First-principles data

Within rev-vdW-DF2, BeTe [R-3m] is found to have a volume of the unit cell (hexagonal axes) of 279.9 Å³ and a number of formula units Z of 6. Au2 Y1 Zn3 [P6/mmm, No. 191] was studied in LDA, where its volume of the unit cell (6 atoms) equals 102.3 Å³. Cd9 Li1 [Pmmm, No. 47] was studied in PBEsol, where its volume of the unit cell (10 atoms) equals 203.1 Å³ and its volume per atom equals 20.31 Å³. Within r2SCAN+rVV10, K1 Rh2 Sb2 [I4/mmm, No. 139] is found to have a volume of the unit cell (Z = 2) of 245.6 Å³. Within PBE, B2 CoGa [Pm-3m] is found to have a volume of the unit cell (Z = 1) of 23.93 Å³. Within HSE06, Ba1 S3 Ti1 [R-3c, No. 167] is found to have a volume of the unit cell (hexagonal axes) of 661.9 Å³ and a number of formula units Z of 6. As3 Ge2 Li1 O12 [R-3c, No. 167] was studied in r2SCAN+rVV10, where its volume of the unit cell (hexagonal axes) equals 1339 Å³ and its number of formula units Z equals 6. α-Ti [P63/mmc, No. 194] was studied in PBE, where its volume of the unit cell equals 34.82 Å³ and its number of atoms in the cell equals 2.